Crystal & Symmetry & Case & Theory & Remark & Result \\
\hline
intermetallic Ta$_5$WLi$_4$ & Cmmm & - & DFT (r2SCAN) & - & mean distance from W to its 8 nearest neighbours 2.750 Å \\
Ag$_2$In$_2$GeO$_6$ & C2/m & - & DFT (r2SCAN) & - & energy above hull 70 meV/atom; cohesive energy 4.19 eV/atom; density 6.37 g/cm³ \\
intermetallic Mn$_4$ZnGa$_3$ & Pmmm & - & DFT (r2SCAN) & - & states at the Fermi level per eV per atom of its element (Mn 3d) 0.68; states at the Fermi level per eV per atom of its element (Zn 3d) 0.020; states at the Fermi level per eV per atom of its element (Ga 4s) 0.020; states at the Fermi level per eV per atom of its element (Ga 4p) 0.31 \\
SrGe$_2$O$_5$ & C2/c & - & DFT (r2SCAN) & - & mean on site force constant (Sr) 155 N/m; mean on site force constant (Ge) 476 N/m; mean on site force constant (O) 252 N/m \\
TiTaC & R3m & neutral Ti vacancy (site 1 of 2), 24-atom cell, from the pure elements & DFT (LDA) & doubtful: it includes the strain energy of another functional's geometry & defect formation energy 4.61 eV \\
manganese iron iridium phosphide (Mn$_2$FeIrP$_2$) & Pmc2$_1$ & - & r2SCAN+DMFT at 600 K with a fixed double counting & - & magnetic ions' share of the states at the poorer edge of the gap by DMFT, taken as 0 if there is no gap or a wide band sets it 0.00 % \\
AlPO4 & P6422 & -2% biaxial strain in the (0001) plane & HSE06@PBE & - & calculated smallest direct gap 7.477 eV \\
CaLa$_2$B$_{10}$O$_{19}$ (lanthanum calcium borate) & C2 & negative charge carriers (e⁻) & r2SCAN + spin-orbit coupling & The electrons are so heavy that they may hop rather than move in bands, which the calculation assumes & highest power factor over relaxation time (300 K) 0.25 ×10¹⁰ W/(m K² s); highest power factor over relaxation time (600 K) 0.23 ×10¹⁰ W/(m K² s); highest power factor over relaxation time (900 K) 0.20 ×10¹⁰ W/(m K² s) \\
yttrium palladium silicide (YPd$_7$Si$_2$) & I4/mmm & - & DFT (r2SCAN) & - & nearest neighbours (Pd–Si) 2.42 Å; nearest neighbours (Y–Pd) 2.83 Å \\
hafnium niobium vanadium nitride (Hf$_2$Nb$_2$VN$_5$) & P3m1 & - & PET-OMAD-S (machine-learned potential) & without LO-TO splitting & top optical phonon 618 cm-1 \\
Rb$_4$IBr$_3$F$_4$ & Amm2 & - & DFT (r2SCAN) & - & energy of formation -2.02 eV/atom \\
KNaBi2Cl8 & P2/m & - & r2SCAN+rVV10 & - & distance to the next valence band 0.05 eV \\